Computed values

At the r²SCAN with spin–orbit coupling level, valence-band holes in thulium(III) sulfide (R-3c, rhombohedral) shows a Seebeck coefficient at 300 K (doping 1e+18 per cm³) of 536 μV/K, a Seebeck coefficient at 300 K (doping 1e+19 per cm³) of 342 μV/K, a Seebeck coefficient at 300 K (doping 1e+20 per cm³) of 173 μV/K and a Seebeck coefficient at 300 K (doping 1e+21 per cm³) of 75 μV/K. According to r2SCAN meta-GGA, CaAg3O(PO4)3 (P21/m, monoclinic) has a formation energy of -1.6 eV per atom. Measurements on SiO2 (P3221) find a band gap of 9.0 eV (quartz, approximate). According to DD-PBE0, α-quartz SiO2 (P3221) has a calculated band gap of 10.4 eV. According to r2SCAN meta-GGA, 2H beta-copper(I) thiocyanate (remark: signs depend on the cell's orientation) has a piezoelectric stress coefficient (e15) of 0.02 C/m², a piezoelectric stress coefficient (e31) of -0.04 C/m² and a piezoelectric stress coefficient (e33) of -0.06 C/m². According to r2SCAN meta-GGA, Mg4Cu (I4/m, tetragonal) has a tensile strain at the peak stress of 11 % and an ideal tensile strength along c of 2.96 GPa. According to r2SCAN meta-GGA, Pd8Bi2Se (Immm, orthorhombic) has a calculated band gap of 0.0 eV. At the r2SCAN meta-GGA level, Nb3W4Mo4 (C2/m, monoclinic) shows an absorption of a small sphere in water (400 to 700 nm) of 11 μm²/μm³ and an absorption of a small sphere in water (700 to 1350 nm) of 3.8 μm²/μm³. At the HSE06 hybrid DFT level, a complex of interstitial H and a F substitutional on N in alpha-gallium nitride shows a metastable transition level above valence band (+3/+2) of 2.56 eV and a metastable transition level below conduction band (+3/+2) of 0.63 eV. According to r2SCAN meta-GGA, Y4RhAg3 (P4/mmm, tetragonal) has an interband ε2 (0.5 eV) of 67, an interband ε2 (0.75 eV) of 35, an interband ε2 (1 eV) of 18, an interband ε2 (1.25 eV) of 9.3, an interband ε2 (1.5 eV) of 6.5 and an interband ε2 (2 eV) of 6.5. According to r2SCAN meta-GGA, Sc5PdAg4 (P4/mmm) has a unscreened plasma energy of free electrons of 4.97 eV, a least unscreened plasma energy over polarisations of 4.36 eV, a lowest plasmon of 11.25 eV, a plasmonic quality −ε1/ε2 at 633 nm of 0.44, a sunlight absorbed by an opaque piece of 40 % and a daylight through a 10 nm film of 55 %. At the r2SCAN meta-GGA level, ordered K0.75Rb0.25Cl (Cmmm, orthorhombic) shows a volume of 32 Å³ per atom. At the r²SCAN+U level, CoV3(PO4)6 (P1, triclinic) shows a hole mass (at 3° from the normal to the ab plane) of 4.6 m_e, a hole mass (at 29° from a) of 22 m_e and a hole mass (at 3° from b) of 24 m_e. At the r2SCAN meta-GGA level, post-titanite CaGe2O5 shows a specific heat at 300 K of 0.548 J/(g K). According to r²SCAN+U, La2CuRuO6 (P-1, triclinic) has a largest spin moment within a sphere of 1.16 μB. At the r²SCAN+U level, LiCr2VO6 (R3, rhombohedral) shows an energy above hull of 56 meV/atom and a density of 4.46 g/cm³. According to r2SCAN meta-GGA, Y3Pt4Ga7 (C2/m, monoclinic) has a mean Bader basin volume (Y) of 15.0 Å³, a mean Bader basin volume (Pt) of 24.9 Å³ and a mean Bader basin volume (Ga) of 15.7 Å³.